Computed values

According to r2SCAN+rVV10, C7H4BrN3O2 (P2_1/c) has an electron density-of-states effective mass of 4.8 m₀, a NC (300 K) of 2.6e+20 cm^-3, an energy of the next conduction band above the lowest one of 0.00 eV, a hole effective mass mp* of 1.8 m₀, a valence-band density-of-states effective mass of 2.6 m₀ and an effective density of states in the valence band at 300 K of 1.1e+20 cm^-3. At the r2SCAN+U level, Ba2SmMoO6 (P-1) shows an electron density-of-states effective mass of 1.9 m₀, a NC (300 K) of 6.4e+19 cm^-3, a separation between the lowest conduction band and the next one of the same spin of 0.19 eV, a hole effective mass mp* of 5.0 m₀, a valence-band density-of-states effective mass of 8.7 m₀ and an effective density of states in the valence band at 300 K of 6.4e+20 cm^-3. According to r2SCAN+U, MnGeF6 (R-3) has an electron density-of-states effective mass of 0.60 m₀, a NC (300 K) of 1.2e+19 cm^-3, a separation between the lowest conduction band and the next one of the same spin of 1.39 eV, a hole effective mass mp* of 5.4 m₀, a valence-band density-of-states effective mass of 7.4 m₀ and an effective density of states in the valence band at 300 K of 5e+20 cm^-3. At the r2SCAN+rVV10 level, K2Cd(SeCN)4·2H2O (C2/c) shows an electron density-of-states effective mass of 0.87 m₀, a NC (300 K) of 2e+19 cm^-3, an energy of the next conduction band above the lowest one of 0.13 eV, a hole effective mass mp* of 5.7 m₀, a valence-band density-of-states effective mass of 7.6 m₀ and an effective density of states in the valence band at 300 K of 5.2e+20 cm^-3. According to r2SCAN+U, TmCrO4 (I4_122) has an electron density-of-states effective mass of 6.0 m₀, a NC (300 K) of 3.7e+20 cm^-3, a separation between the lowest conduction band and the next one of the same spin of 0.27 eV, a separation between the spin-up and spin-down conduction band minima of 0.66 eV, a hole effective mass mp* of 4.7 m₀ and a valence-band density-of-states effective mass of 7.4 m₀. According to r2SCAN, La2HfN2Te2 (I4/mmm) has an electron density-of-states effective mass of 1.1 m₀, a NC (300 K) of 2.8e+19 cm^-3, an energy of the next conduction band above the lowest one of 0.24 eV, a hole effective mass mp* of 0.50 m₀, a valence-band density-of-states effective mass of 0.81 m₀ and an effective density of states in the valence band at 300 K of 1.8e+19 cm^-3. According to r2SCAN, Hf3TiO8 (P-1) has an electron density-of-states effective mass of 15 m₀, a NC (300 K) of 1.5e+21 cm^-3, an energy of the next conduction band above the lowest one of 0.00 eV, a hole effective mass mp* of 2.8 m₀, a valence-band density-of-states effective mass of 4.6 m₀ and an effective density of states in the valence band at 300 K of 2.5e+20 cm^-3. At the r2SCAN+rVV10 level, Sr3SnH2 (Cmcm) shows an electron density-of-states effective mass of 0.33 m₀, a NC (300 K) of 4.7e+18 cm^-3, an energy of the next conduction band above the lowest one of 0.65 eV, a hole effective mass mp* of 0.76 m₀, a valence-band density-of-states effective mass of 1.3 m₀ and an effective density of states in the valence band at 300 K of 3.5e+19 cm^-3. According to r2SCAN+U, Sr2FeRuO6 (Fm-3m) has an electron density-of-states effective mass of 4.8 m₀, a NC (300 K) of 2.7e+20 cm^-3, a separation between the lowest conduction band and the next one of the same spin of 0.07 eV, a hole effective mass mp* of 2.3 m₀, a valence-band density-of-states effective mass of 6.8 m₀ and an effective density of states in the valence band at 300 K of 4.5e+20 cm^-3. According to r2SCAN, RbLiNd2Mo4O16 (C2/c) has an electron density-of-states effective mass of 11 m₀, a NC (300 K) of 8.9e+20 cm^-3, an energy of the next conduction band above the lowest one of 0.00 eV, a hole effective mass mp* of 4.8 m₀, a valence-band density-of-states effective mass of 5.1 m₀ and an effective density of states in the valence band at 300 K of 2.9e+20 cm^-3. According to r2SCAN+rVV10, CeBr3 (cerium bromide) (Cmcm) has an electron density-of-states effective mass of 46 m₀, a NC (300 K) of 7.7e+21 cm^-3, a separation between the lowest conduction band and the next one of the same spin of 0.00 eV, a valence-band density-of-states effective mass of 22 m₀, an effective density of states in the valence band at 300 K of 2.6e+21 cm^-3 and a VB1–VB2 splitting in the spin channel of the VBM of 1.25 eV. At the r2SCAN level, Na4Tb3ScS8 (R-3m) shows an electron density-of-states effective mass of 0.76 m₀, a NC (300 K) of 1.7e+19 cm^-3, an energy of the next conduction band above the lowest one of 0.06 eV, a hole effective mass mp* of 0.93 m₀, a valence-band density-of-states effective mass of 1.9 m₀ and an effective density of states in the valence band at 300 K of 6.4e+19 cm^-3. According to r2SCAN+rVV10, NaLi2IBr2 (Cmc2_1) has an electron density-of-states effective mass of 0.37 m₀, a NC (300 K) of 5.7e+18 cm^-3, an energy of the next conduction band above the lowest one of 1.35 eV, a hole effective mass mp* of 3.8 m₀, a valence-band density-of-states effective mass of 3.2 m₀ and an effective density of states in the valence band at 300 K of 1.4e+20 cm^-3. According to r2SCAN+rVV10, CsLiMnSe2 (I-4m2) has an electron density-of-states effective mass of 2.9 m₀, a NC (300 K) of 1.2e+20 cm^-3, a separation between the lowest conduction band and the next one of the same spin of 0.00 eV, a hole effective mass mp* of 1.1 m₀, a valence-band density-of-states effective mass of 1.1 m₀ and an effective density of states in the valence band at 300 K of 2.8e+19 cm^-3. According to r2SCAN, CaBiGaB2O7 (Cmm2) has an electron density-of-states effective mass of 0.97 m₀, a NC (300 K) of 2.4e+19 cm^-3, an energy of the next conduction band above the lowest one of 0.76 eV, a hole effective mass mp* of 3.9 m₀, a valence-band density-of-states effective mass of 4.1 m₀ and an effective density of states in the valence band at 300 K of 2.1e+20 cm^-3. At the r2SCAN level, Cs2RbVO4 (P2_1/m) shows an electron density-of-states effective mass of 2.1 m₀, a NC (300 K) of 7.9e+19 cm^-3, an energy of the next conduction band above the lowest one of 0.00 eV, a hole effective mass mp* of 28 m₀, a valence-band density-of-states effective mass of 24 m₀ and an effective density of states in the valence band at 300 K of 2.9e+21 cm^-3.